DFT results

* Ti3AlC2(0001) [P63/mmc]/InGaP2(100) [P-4m2] [zincblende (110)] interface, coincidence cell 2: r²SCAN+rVV10 (remark: this method failed a lab check: work of separation) work of separation 3.19 J/m²
* hexagonal Na6WN4 in P63mc: r2SCAN meta-GGA mean electron mass 2.50 m_e
* monoclinic FrCsH2O2 in Cm: HSE06 hybrid DFT elastic Debye temperature 128.3 K
* MgCu5Au7 in Imm2: r2SCAN meta-GGA nearest neighbours (Cu–Cu) 2.52 Å, nearest neighbours (Cu–Au) 2.59 Å, nearest neighbours (Mg–Au) 2.91 Å
* monoclinic Mo6Os7Ir2N3 in Cm, (001) surface plane, slab: large: RPBE adsorption energy of N by RPBE -1.00 eV, adsorption energy of O by RPBE 0.23 eV, adsorption energy of N less that of O by RPBE -1.23 eV
* orthorhombic BaAg4Se3 in Cmcm: r2SCAN meta-GGA electronic permittivity 9.49, refractive index 3.08, birefringence 0.355, reflectance below the gap 0.260, electronic polarisability 34.2 Å³ per formula unit, highest polar longitudinal frequency 196 cm-1
* orthorhombic C5H4INO in Pna21: r²SCAN+rVV10 electrons per atom (filled shells, N 2p) 3.5, band centre from the valence band top (filled shells, N 2p) -4.50 eV, electrons per atom (filled shells, I 5p) 4.9, band centre from the valence band top (filled shells, I 5p) -1.64 eV
* triclinic SrFeF6 in P-1: r²SCAN+U elastic constant (C44) 33.9 GPa, elastic constant (C55) 31.2 GPa, elastic constant (C66) 24.5 GPa, elastic constant (C14) 18.7 GPa, elastic constant (C15) -11.6 GPa, elastic constant (C16) -9.0 GPa